Simulation summary

Tl2ReCl6 [Fm-3m, no. 225], Pb_Tl defect, 1 in 8 by HSE06 (remark: not the ground state; doubtful: it includes the strain energy of another functional's geometry) → substitution energy 1.62 eV
Sr2CuZn2Sb3 [P63/mmc, no. 194], Hg_Cu defect, 1 in 6 by PBEsol → substitution energy 0.50 eV
Y6Pt13Ga4 [Im-3m, no. 229], Au_Pt defect (next to 6 Y), 1 in 26 by rMS-RPBEl (remark: doubtful: it includes the strain energy of another functional's geometry) → substitution energy 0.83 eV
RuSi4P4 [P1, no. 1], As_P defect (site 4 of 4), 1 in 24 by r2SCAN → substitution energy 0.51 eV
Ti2IrAl3 [P63/mmc, no. 194], Ru_Ir defect, 1 in 6 by r2SCAN → substitution energy 1.00 eV
HfRhAs [Pnma, no. 62], Ga_As defect, 1 in 8 by TM (remark: doubtful: it includes the strain energy of another functional's geometry) → substitution energy 0.83 eV
kusachiite (copper bismuth oxide), Se_O defect, 1 in 16 by SevenNet-l3i5 (machine-learned potential) (remark: not the ground state) → substitution energy 2.55 eV
Cu2Ti3CrS8 [R-3m, no. 166], Te_S defect (next to 1 Cu and 3 Ti), 1 in 16 by HSE06 (remark: not the ground state; doubtful) → substitution energy 1.49 eV
calcium gallate (CaGa2O4) [Fd-3m, no. 227], Cd_Ca defect, 1 in 4 by r2SCAN → substitution energy 3.48 eV
alpha-tantalum hemicarbide, Au_Ta defect, 1 in 18 by PET-OMAD-S (machine-learned potential) → substitution energy 3.21 eV
L12 NbIr3, Sc_Nb defect, 1 in 8 by PET-OMat-S (machine-learned potential) → substitution energy -0.61 eV
ZrSnS2Se2 [P3m1, no. 156], Sb_S defect (next to 3 Zr), 1 in 8 by PET-OMAD-S+D3(BJ) (machine-learned potential) → substitution energy 2.68 eV